DFT results

Within r2SCAN+rVV10 with HSE06 band edges, a Ti vacancy defect in TiCuPSe5 (space group P-1, triclinic) (site 2i at 0.23 0.5 0.5) (remark: further charges may be stable) is found to have a transition level ε(+/0) measured from the VBM of 0.26 eV, a transition level ε(+/0) measured down from the CBM of 0.67 eV, a transition level ε(0/2−) measured from the VBM of 0.58 eV, a transition level ε(0/2−) measured down from the CBM of 0.35 eV, a transition level ε(2−/3−) measured from the VBM of 0.93 eV and a transition level ε(2−/3−) measured down from the CBM of 0.00 eV. Interstitial H in half-Heusler NiScSb was studied in DD-RSH-CAM, where its transition level ε(+/0) measured from the VBM equals 0.08 eV and its transition level ε(+/0) measured down from the CBM equals 0.03 eV. Within hybrid DFT (HSE06), a Ge–Ca defect pair (Ge_{Ga}–Ca_{Ga}) in wurtzite gallium(III) nitride (space group P63mc, hexagonal) is found to have a transition level ε(+/0) measured from the VBM of 0.17 eV and a transition level ε(+/0) measured down from the CBM of 3.03 eV. Within r2SCAN+rVV10 with HSE06 band edges, a Ti substitutional on In in zinc-blende indium(III) arsenide (space group F-43m, cubic) is found to have a transition level ε(+/0) measured from the VBM of 0.42 eV and a transition level ε(+/0) measured down from the CBM of 0.00 eV. Within r2SCAN+rVV10 with HSE06 band edges, a F substitutional on Se in GaInCu2Te2Se2 (space group C2, monoclinic) is found to have a transition level ε(+/−) measured from the VBM of 0.58 eV and a transition level ε(+/−) measured down from the CBM of 0.40 eV. Within hybrid DFT (HSE06), a vanadium substitutional on Bi in Bi2O6Se (space group Ccce, orthorhombic) is found to have a transition level ε(2+/0) measured from the VBM of 1.30 eV, a transition level ε(2+/0) measured down from the CBM of 2.23 eV, a transition level ε(0/−) measured from the VBM of 2.21 eV, a transition level ε(0/−) measured down from the CBM of 1.32 eV, a transition level ε(−/2−) measured from the VBM of 2.28 eV and a transition level ε(−/2−) measured down from the CBM of 1.25 eV. An Y substitutional on Ca in Au2CaO4 (space group I41/a, tetragonal) was studied in hybrid DFT (HSE06) (remark: further charges may be stable), where its transition level ε(+/0) measured from the VBM equals 2.91 eV and its transition level ε(+/0) measured down from the CBM equals 0.44 eV. Ge on Sb's site in GeSb2Te4 (space group R3m) (site 3a at 0 0 0.24) was studied in DD-RSH-CAM, where its transition level ε(0/−) measured from the VBM equals 0.00 eV and its transition level ε(0/−) measured down from the CBM equals 0.33 eV. A Dy substitutional on Mg in brannerite-type magnesium metavanadate (space group C2/m, monoclinic) was studied in r2SCAN with HSE06 band edges (remark: further charges may be stable; 4f levels left out), where its transition level ε(+/0) measured from the VBM equals 3.12 eV and its transition level ε(+/0) measured down from the CBM equals 1.04 eV. An Au vacancy defect in AuLaBaSeS2 (space group Cmcm, orthorhombic) was studied in r2SCAN+rVV10 with HSE06 band edges (remark: further charges may be stable), where its transition level ε(0/−) measured from the VBM equals 0.09 eV and its transition level ε(0/−) measured down from the CBM equals 2.34 eV. Antisite Se on the As sublattice in In4CdAs4Se (space group R3m, rhombohedral) (site 3a at 0 0 0.05) was studied in r2SCAN+rVV10 with HSE06 band edges (remark: Its formation energy is below zero at every Fermi level, so either the crystal takes up this defect in bulk, or a competing phase that would limit it isn't listed), where its transition level ε(+/0) measured from the VBM equals 0.43 eV and its transition level ε(+/0) measured down from the CBM equals 0.01 eV. Within hybrid DFT (HSE06), a native Si interstitial in BaSi7N10 (space group Pc, monoclinic) is found to have a transition level ε(2+/+) measured from the VBM of 2.72 eV, a transition level ε(2+/+) measured down from the CBM of 2.55 eV, a transition level ε(+/0) measured from the VBM of 3.36 eV, a transition level ε(+/0) measured down from the CBM of 1.91 eV, a transition level ε(0/2−) measured from the VBM of 4.15 eV and a transition level ε(0/2−) measured down from the CBM of 1.13 eV. Within r2SCAN with HSE06 band edges, an Al substitutional on Si in sinoite (disilicon dinitride oxide) (remark: further charges may be stable) is found to have a transition level ε(0/−) measured from the VBM of 1.43 eV and a transition level ε(0/−) measured down from the CBM of 5.18 eV. A F substitutional on O in laurionite-type barium hydroxide iodide was studied in r2SCAN+rVV10 with HSE06 band edges, where its transition level ε(+/−) measured from the VBM equals 3.02 eV and its transition level ε(+/−) measured down from the CBM equals 2.25 eV. Mg on Cu's site in delafossite CuScO2 (space group R-3m) was studied in hybrid DFT (HSE06), where its transition level ε(+/0) measured from the VBM equals 2.59 eV, its transition level ε(+/0) measured down from the CBM equals 1.01 eV, its transition level ε(0/−) measured from the VBM equals 3.01 eV and its transition level ε(0/−) measured down from the CBM equals 0.59 eV. A Si substitutional on Ga in AlGa7Sb8 (space group F-43m, cubic) (site 4a at 0 0 0) was studied in DD-RSH-CAM, where its transition level ε(+/0) measured from the VBM equals 1.03 eV and its transition level ε(+/0) measured down from the CBM equals 0.00 eV.